Simulation summary

## WCu4O5 (Cm, no. 8)
PET-MAD, harmonic, on a structure that the potential relaxed and DFT didn't results
ratio of the lowest phonon gap's upper edge to its lower (1 if there is no gap) by a learned potential: 1.22
zero-point energy by a learned potential: 59.8 meV per atom
vibrational entropy at 298 K by a learned potential: 266 J/(mol K)

## SnAuF3 (P-1, no. 2)
PET-MAD, harmonic, on a structure that the potential relaxed and DFT didn't results
ratio of the lowest phonon gap's upper edge to its lower (1 if there is no gap) by a learned potential: 1.31
zero-point energy by a learned potential: 40.5 meV per atom
vibrational entropy at 298 K by a learned potential: 165.0 J/(mol K)

## chalcopyrite MgSiP2 (I-42d)
a learned potential, harmonic, on a structure that the potential relaxed and DFT didn't results
ratio of the lowest phonon gap's upper edge to its lower (1 if there is no gap) by a learned potential: 1.13
zero-point energy by a learned potential: 56.1 meV per atom
vibrational entropy at 298 K by a learned potential: 86.0 J/(mol K)

## Au2BaGeSe4 (C2221, no. 20)
a learned potential, harmonic, on a structure that the potential relaxed and DFT didn't results
ratio of the lowest phonon gap's upper edge to its lower (1 if there is no gap) by a learned potential: 1.23
zero-point energy by a learned potential: 24.3 meV per atom
vibrational entropy at 298 K by a learned potential: 342.4 J/(mol K)

## OsYSi (Pnma, no. 62)
a learned potential, harmonic, on a structure that the potential relaxed and DFT didn't results
ratio of the lowest phonon gap's upper edge to its lower (1 if there is no gap) by a learned potential: 1.3
zero-point energy by a learned potential: 36.0 meV per atom
vibrational entropy at 298 K by a learned potential: 93.6 J/(mol K)

## Ga16CdSr7Te16Se16 (P2, no. 3), element: Cd
a learned potential, harmonic, on a structure that the potential relaxed and DFT didn't results
ratio of the lowest phonon gap's upper edge to its lower (1 if there is no gap) by a learned potential: 1.04
zero-point energy by a learned potential: 24.7 meV per atom
vibrational entropy at 298 K by a learned potential: 2268 J/(mol K)
mean frequency of Cd's vibrations by a learned potential: 74 cm⁻¹
root-mean-square displacement of Cd along one axis at 298 K by a learned potential: 0.165 Å

## WIn2N2 (P63/mmc, no. 194)
PET-MAD, harmonic, on a structure that the potential relaxed and DFT didn't results
ratio of the lowest phonon gap's upper edge to its lower (1 if there is no gap) by a learned potential: 1.72
zero-point energy by a learned potential: 54.8 meV per atom
vibrational entropy at 298 K by a learned potential: 132.0 J/(mol K)

## Au5SbS4 (P-1, no. 2)
PET-MAD, harmonic, on a structure that the potential relaxed and DFT didn't results
ratio of the lowest phonon gap's upper edge to its lower (1 if there is no gap) by a learned potential: 2.02
zero-point energy by a learned potential: 29.8 meV per atom
vibrational entropy at 298 K by a learned potential: 416 J/(mol K)

## ZrCuO3 (P-1, no. 2)
PET-OMat, harmonic, on a structure that the potential relaxed and DFT didn't results
ratio of the lowest phonon gap's upper edge to its lower (1 if there is no gap) by a learned potential: 1
zero-point energy by a learned potential: 62.1 meV per atom
vibrational entropy at 298 K by a learned potential: 99.5 J/(mol K)

## Mg2Gd2O5 (P-3m1, no. 164)
PET-OMat, harmonic, on a structure that the potential relaxed and DFT didn't results
ratio of the lowest phonon gap's upper edge to its lower (1 if there is no gap) by a learned potential: 1
zero-point energy by a learned potential: 58.6 meV per atom
vibrational entropy at 298 K by a learned potential: 190.8 J/(mol K)

## In2SiTe5 (C2221)
PET-MAD, harmonic, on a structure that the potential relaxed and DFT didn't results
ratio of the lowest phonon gap's upper edge to its lower (1 if there is no gap) by a learned potential: 1.11
zero-point energy by a learned potential: 23.5 meV per atom
vibrational entropy at 298 K by a learned potential: 356.8 J/(mol K)

## NbLaF7 (P21/c, no. 14)
PET-MAD, harmonic, on a structure that the potential relaxed and DFT didn't results
ratio of the lowest phonon gap's upper edge to its lower (1 if there is no gap) by a learned potential: 1
zero-point energy by a learned potential: 50.6 meV per atom
vibrational entropy at 298 K by a learned potential: 216.9 J/(mol K)

## Al4Sc2Ba6O15 (Cc, no. 9)
a learned potential, harmonic, on a structure that the potential relaxed and DFT didn't results
ratio of the lowest phonon gap's upper edge to its lower (1 if there is no gap) by a learned potential: 1.12
zero-point energy by a learned potential: 62.7 meV per atom
vibrational entropy at 298 K by a learned potential: 594 J/(mol K)

## HfBa2O4 (I4/mmm, no. 139)
a learned potential, harmonic, on a structure that the potential relaxed and DFT didn't results
ratio of the lowest phonon gap's upper edge to its lower (1 if there is no gap) by a learned potential: 1
zero-point energy by a learned potential: 48.3 meV per atom
vibrational entropy at 298 K by a learned potential: 191.8 J/(mol K)

## TiSbCO5 (C2/m, no. 12)
PET-MAD, harmonic, on a structure that the potential relaxed and DFT didn't results
ratio of the lowest phonon gap's upper edge to its lower (1 if there is no gap) by a learned potential: 1.05
zero-point energy by a learned potential: 82.8 meV per atom
vibrational entropy at 298 K by a learned potential: 155.2 J/(mol K)

## Ba2S3 (I41md)
a learned potential, harmonic, on a structure that the potential relaxed and DFT didn't results
ratio of the lowest phonon gap's upper edge to its lower (1 if there is no gap) by a learned potential: 1.03
zero-point energy by a learned potential: 29.4 meV per atom
vibrational entropy at 298 K by a learned potential: 189.0 J/(mol K)

## GaCuGeP3 (C2, no. 5)
a learned potential, harmonic, on a structure that the potential relaxed and DFT didn't results
ratio of the lowest phonon gap's upper edge to its lower (1 if there is no gap) by a learned potential: 1.05
zero-point energy by a learned potential: 45.8 meV per atom
vibrational entropy at 298 K by a learned potential: 157.8 J/(mol K)

## ErYO6Se (Cc, no. 9)
PET-OMat, harmonic, on a structure that the potential relaxed and DFT didn't results
ratio of the lowest phonon gap's upper edge to its lower (1 if there is no gap) by a learned potential: 1.41
zero-point energy by a learned potential: 64.4 meV per atom
vibrational entropy at 298 K by a learned potential: 197.1 J/(mol K)

## Ta2BiS7 (P21/m, no. 11)
PET-MAD, harmonic, on a structure that the potential relaxed and DFT didn't results
ratio of the lowest phonon gap's upper edge to its lower (1 if there is no gap) by a learned potential: 1.04
zero-point energy by a learned potential: 38.8 meV per atom
vibrational entropy at 298 K by a learned potential: 307 J/(mol K)

## Zn3BN3 (P63/m)
PET-MAD, harmonic, on a structure that the potential relaxed and DFT didn't results
ratio of the lowest phonon gap's upper edge to its lower (1 if there is no gap) by a learned potential: 1.47
zero-point energy by a learned potential: 83.7 meV per atom
vibrational entropy at 298 K by a learned potential: 131.6 J/(mol K)

## Sr4Se3 (R-3m, no. 166)
a learned potential, harmonic, on a structure that the potential relaxed and DFT didn't results
ratio of the lowest phonon gap's upper edge to its lower (1 if there is no gap) by a learned potential: 1
zero-point energy by a learned potential: 21.1 meV per atom
vibrational entropy at 298 K by a learned potential: 292.6 J/(mol K)

## Ni2TeS2 (P3)
PET-OMat, harmonic, on a structure that the potential relaxed and DFT didn't results
ratio of the lowest phonon gap's upper edge to its lower (1 if there is no gap) by a learned potential: 1
zero-point energy by a learned potential: 38.8 meV per atom
vibrational entropy at 298 K by a learned potential: 147.0 J/(mol K)

## GaTi2Si3 (Amm2, no. 38)
a learned potential, harmonic, on a structure that the potential relaxed and DFT didn't results
ratio of the lowest phonon gap's upper edge to its lower (1 if there is no gap) by a learned potential: 1
zero-point energy by a learned potential: 48.1 meV per atom
vibrational entropy at 298 K by a learned potential: 137.4 J/(mol K)

## Zr4BaTe8 (R-3m, no. 166)
a learned potential, harmonic, on a structure that the potential relaxed and DFT didn't results
ratio of the lowest phonon gap's upper edge to its lower (1 if there is no gap) by a learned potential: 1.03
zero-point energy by a learned potential: 21.4 meV per atom
vibrational entropy at 298 K by a learned potential: 562 J/(mol K)

## Cu3V5Nb2 (Pmma, no. 51)
PET-OMat, harmonic, on a structure that the potential relaxed and DFT didn't results
ratio of the lowest phonon gap's upper edge to its lower (1 if there is no gap) by a learned potential: 1
zero-point energy by a learned potential: 34.4 meV per atom
vibrational entropy at 298 K by a learned potential: 304 J/(mol K)

## Al2Mg4LiNa3P6O24 (Cc, no. 9), element: Mg
a learned potential, harmonic, on a structure that the potential relaxed and DFT didn't results
ratio of the lowest phonon gap's upper edge to its lower (1 if there is no gap) by a learned potential: 1.01
zero-point energy by a learned potential: 93.3 meV per atom
vibrational entropy at 298 K by a learned potential: 556 J/(mol K)
mean frequency of Mg's vibrations by a learned potential: 290 cm⁻¹
root-mean-square displacement of Mg along one axis at 298 K by a learned potential: 0.117 Å

## CaCu5-type SrCu5 (P6/mmm)
a learned potential, harmonic, on a structure that the potential relaxed and DFT didn't results
ratio of the lowest phonon gap's upper edge to its lower (1 if there is no gap) by a learned potential: 1
zero-point energy by a learned potential: 26.0 meV per atom
vibrational entropy at 298 K by a learned potential: 221.4 J/(mol K)

## TiSi3 (Imma)
PET-MAD, harmonic, on a structure that the potential relaxed and DFT didn't results
ratio of the lowest phonon gap's upper edge to its lower (1 if there is no gap) by a learned potential: 1
zero-point energy by a learned potential: 54.6 meV per atom
vibrational entropy at 298 K by a learned potential: 82.4 J/(mol K)

## Ru6Si (Cmcm, no. 63)
PET-MAD, harmonic, on a structure that the potential relaxed and DFT didn't results
ratio of the lowest phonon gap's upper edge to its lower (1 if there is no gap) by a learned potential: 1
zero-point energy by a learned potential: 36.9 meV per atom
vibrational entropy at 298 K by a learned potential: 199.5 J/(mol K)

## WB2 (P63/mmc, no. 194)
a learned potential, harmonic, on a structure that the potential relaxed and DFT didn't results
ratio of the lowest phonon gap's upper edge to its lower (1 if there is no gap) by a learned potential: 1.66
zero-point energy by a learned potential: 91.3 meV per atom
vibrational entropy at 298 K by a learned potential: 40.2 J/(mol K)

## Hf3TiN2 (Amm2)
a learned potential, harmonic, on a structure that the potential relaxed and DFT didn't results
ratio of the lowest phonon gap's upper edge to its lower (1 if there is no gap) by a learned potential: 1.06
zero-point energy by a learned potential: 53.3 meV per atom
vibrational entropy at 298 K by a learned potential: 148.8 J/(mol K)

## ScGaHfO5 (Pnma)
PET-MAD, harmonic, on a structure that the potential relaxed and DFT didn't results
ratio of the lowest phonon gap's upper edge to its lower (1 if there is no gap) by a learned potential: 1
zero-point energy by a learned potential: 70.7 meV per atom
vibrational entropy at 298 K by a learned potential: 138.4 J/(mol K)